Calculated properties

| compound | space group | theory | unit cell volume [Å³] | number of formula units Z |
|---|---|---|---|---|
| Mg$_{6}$O$_{8}$Si | Fm$\bar{3}$m | HSE06 | 572.4 | 4 |
| GeS$_{4}$Sc$_{2}$ | C2/m | r²SCAN | 302.6 | 2 |